| Compound | Symmetry | Theory | Calculated band gap [eV] |
|---|---|---|---|
| Cs4MnCl6 | R-3c | r2SCAN+U+rVV10 | 4.4 |
| Tl3F4 | R-3m | HSE06 | 3.8 |
| Cu7GaAl6O14 | P6_3/m | HSE06 | 3.4 |
| KMg4PAs2 | P4/mmm | HSE06 | 1.8 |
| KCdGaAs2 | Pnma | HSE06+D3 | 0.5 |
| Zr3Cu8 | Pnma | r2SCAN | 0.0 |
| CoPdO3 | R-3 | HSE06 | 2.3 |
| MgSe2O5 | Pbcn | HSE06 | 4.4 |
| Ba2MgSb2O8 | C2/m | HSE06 | 3.7 |
| C12H30Cl2N2NiO6 | P-1 | HSE06 | 5.2 |
| Cu3ZnF7 | R3m | r2SCAN | 0.0 |
| TaPd5Zn4 | P4/mmm | PBEsol+SOC | 0.0 |